* wurtzite gallium(III) arsenide: DFT-r2SCAN unit-cell volume 91.00 Å³, number of formula units Z 2
* Zn3Pb5S8 in Pm: DFT-HSE06 volume of the unit cell (Z = 1) 433.2 Å³
* tetragonal Al₂BiP in I4̄2d: r²SCAN+rVV10 conventional cell volume 405.8 Å³, number of formula units Z 4
* wurtzite SiGe in P6₃mc: optB86b-vdW volume of the conventional unit cell 87.71 Å³, number of atoms in the cell 4
* cubic barium titanium oxide: DFT-PBEsol conventional cell volume 62.97 Å³, number of formula units Z 1
* cubic sodium tantalum oxide: PET-OMat-S (machine-learned potential) cell volume (5 atoms) 63.02 Å³
* PbSb2O6-type calcium metaantimonate: DFT-r2SCAN unit cell volume 120.6 Å³, number of atoms in the cell 9
* rhombohedral LiNi₂TiO₆ in R3: DFT-r2SCAN volume of the unit cell (hexagonal axes) 279.3 Å³, number of formula units Z 3
* trigonal AlInN₂ in P3m1: DFT-PBE unit cell volume 53.01 Å³, number of atoms in the cell 4, volume per atom 13.25 Å³
* CaZn2 in Imma: DFT-PBEsol unit cell volume 240.8 Å³, number of formula units Z 4, volume per atom 20.07 Å³
* tetragonal VRu₄Ge₃ in I4/mmm: PET-OMat-S (machine-learned potential) unit cell volume 221.9 Å³, number of atoms in the cell 16
* monoclinic Fe₅Co₂Ni₅ in C2/m: DFT-r2SCAN conventional cell volume 267.9 Å³, number of formula units Z 2
* monoclinic HfTi₂N₂ in C2/m: r²SCAN-L unit cell volume (10 atoms) 123.1 Å³, volume per atom 12.31 Å³
* monoclinic In₂ZrF₆ in C2/m: DFT-r2SCAN unit-cell volume 348.4 Å³, number of atoms in the cell 18
* BaSr2Zr3O9 in P4/mmm: DFT-r2SCAN unit-cell volume 217.4 Å³, number of formula units Z 1
* tetragonal CdSn₄Se₅ in I4/mmm: DFT-PBEsol unit cell volume 512.5 Å³, number of formula units Z 2
* tetragonal DyYbMg₄Cd₂ in P4̄m2: DFT-r2SCAN volume of the conventional unit cell (8 atoms) 186.9 Å³
* MgAs3P in Pc: PET-MAD-S 1.6+D3(BJ) (machine-learned potential) cell volume V 217.6 Å³, number of atoms in the cell 10
* Si4CSn2Ge in Cm: DFT-HSE06 unit cell volume 331.3 Å³, number of atoms in the cell 16
* orthorhombic Ti₂TaVN₆ in P222₁: DFT-r2SCAN volume of the conventional unit cell 1962 Å³, number of atoms in the cell 160
* monoclinic NaLiAg₂Sr₂S₄ in Cm: PET-OMat-S (machine-learned potential) cell volume (20 atoms) 453.3 Å³, volume per atom 22.67 Å³
* marcasite-type NiSe2 in Pnnm: PET-OMat-S (machine-learned potential) cell volume V (Z = 2) 108.5 Å³
* Heusler Ni₂MnGe: PET-OMat-S (machine-learned potential) unit-cell volume (16 atoms) 193.5 Å³
* α-magnesium silver antimonide: DFT-r2SCAN cell volume (Z = 16) 1076 Å³